Computed values

1. orthorhombic TaNb2W5 (#63): r2SCAN cell volume 530.5 Å³, number of formula units Z 4
2. KSi2Se4 (C2/m): r²SCAN+rVV10 volume of the unit cell (Z = 4) 837.2 Å³, volume per atom 29.90 Å³
3. tetragonal PaRhAl5 (#123): r2SCAN volume of the conventional unit cell 127.5 Å³, number of formula units Z 1, volume per atom 18.22 Å³
4. tetragonal Mg6GeTe8 (#111): r²SCAN+rVV10 volume of the unit cell 505.3 Å³, number of formula units Z 1, volume per atom 33.69 Å³
5. trigonal TiAgB (#164): r2SCAN cell volume (Z = 2) 78.92 Å³
6. monoclinic CaPd3Ge2 (#12): r2SCAN conventional cell volume 638.6 Å³, number of atoms in the cell 36
7. fluorite CaF2: LDA unit cell volume (Z = 4) 154.6 Å³
8. monoclinic Hf2Co4Ga3 (#12): r2SCAN volume of the unit cell 252.2 Å³, number of formula units Z 2
9. orthorhombic Mg2Pd3Au3 (#47): r2SCAN cell volume V 128.5 Å³, number of atoms in the cell 8, volume per atom 16.06 Å³
10. Al4Ge (R-3m): vdW-DF2 unit cell volume (hexagonal axes) 1234 Å³, number of atoms in the cell 45
11. monoclinic MgCd3Te4 (#11): r2SCAN cell volume V 450.0 Å³, number of formula units Z 2, volume per atom 28.12 Å³
12. tetragonal Ca7Bi3O2 (#139): HSE06 unit cell volume (24 atoms) 611.4 Å³
13. MoPtSe4 (C2/m): GFN1-xTB (tight binding) (remark: doubtful: it relaxed to a cell whose proportions differ from the given one's by over 8%) conventional cell volume (12 atoms) 235.1 Å³, volume per atom 19.60 Å³
14. orthorhombic HfO2 (#60): SevenNet-l3i5 (machine-learned potential) unit cell volume (Z = 4) 149.3 Å³
15. rhombohedral Cs3K2AuAs2 (#166): r2SCAN cell volume V (hexagonal axes) 876.2 Å³, number of formula units Z 3
16. K2AgClF6 (P-1): r2SCAN conventional cell volume (Z = 1) 194.3 Å³
17. fcc K: PBEsol (remark: doubtful) volume of the unit cell (4 atoms) 283.8 Å³, volume per atom 70.94 Å³
18. B2 HfRh: PBE cell volume (2 atoms) 34.98 Å³, volume per atom 17.49 Å³
19. tetragonal Cs2CdCl3I (#107): PBEsol volume of the conventional unit cell (Z = 2) 500.1 Å³
20. rhombohedral CoAu6Zn12 (#166): r2SCAN unit cell volume (hexagonal axes) 900.0 Å³, number of formula units Z 3
21. monoclinic ZnCdSSe (#6): PBE unit cell volume 197.9 Å³, number of atoms in the cell 8
22. hexagonal SrAg2Al3 (#191): HSE06 unit cell volume (6 atoms) 122.3 Å³, volume per atom 20.39 Å³
23. orthorhombic VO (#59): r2SCAN volume of the unit cell 38.92 Å³, number of atoms in the cell 4
24. hexagonal AuZn5 (#189): HSE06 conventional cell volume 90.31 Å³, number of atoms in the cell 6, volume per atom 15.05 Å³
25. tetragonal Sc2ZrCo3 (#123): MACE-MPA-0 (machine-learned potential) unit cell volume 93.96 Å³, number of formula units Z 1
26. tetragonal Hg2GeSiAs4 (#82): r²SCAN+rVV10 conventional cell volume 391.2 Å³, number of formula units Z 2
27. tetragonal Mg3ZnAl12 (#123): r2SCAN volume of the conventional unit cell 270.2 Å³, number of formula units Z 1, volume per atom 16.89 Å³
28. orthorhombic TiHf2VO8 (#21): PBEsol unit-cell volume 298.7 Å³, number of atoms in the cell 24
29. trigonal KZr2BO2 (#164): r2SCAN unit cell volume 87.30 Å³, number of formula units Z 1
30. tetragonal PbTiN2 (#129): r2SCAN unit cell volume 115.3 Å³, number of formula units Z 2
31. tetragonal Ba2NiCrO6 (#123): PBEsol cell volume (Z = 1) 124.1 Å³
32. rhombohedral Cr3VSi4 (#146): PBE conventional cell volume (hexagonal axes) 297.1 Å³, number of formula units Z 3